Simulation summary

tetragonal Rb₃Pa₂O₅F₂ (space group I4/mmm)
functional: r²SCAN
magnetic moment: 1.00 μB per formula unit

Cs3VTe4 (space group Pnma)
functional: GGA-PBEsol
total magnetization per formula unit: 0.00 Bohr magnetons